First-principles data

Mo5Sb4 in I4/m / r²SCAN / Im ε_inter at ħω = 0.5 eV: 32 / Im ε_inter at ħω = 0.75 eV: 33 / Im ε_inter at ħω = 1 eV: 36 / Im ε_inter at ħω = 1.25 eV: 25 / Im ε_inter at ħω = 1.5 eV: 21 / Im ε_inter at ħω = 2 eV: 18
CuAsS2 in R-3 / r²SCAN / mh* (ab plane): 2.6 mₑ / effective hole mass along the crystallographic c axis: 0.64 mₑ
InGaAl3N5 in R3m, +1.5% biaxial strain in the (0001) plane / r²SCAN (remark: without LO-TO splitting) / highest optical phonon frequency at Γ: 845 cm-1
K3Ba2UO6 in C2/m / r2SCAN+U / calculated minimum direct band gap: 2.45 eV / calculated band gap with SOC: 2.28 eV
BaNb2O6 in P-31m / r²SCAN / ab-plane effective electron mass: 1.7 mₑ
CsKO2 in C2/c / r²SCAN / average ε∞: 2.782 / polarization-averaged long-wavelength refractive index: 1.668
CsCaHF2 in P4/mmm / LDA / B0: 49 GPa
CdAl2Br6Cl2 in P-3 / r2SCAN+rVV10 / calculated minimum direct band gap: 3.69 eV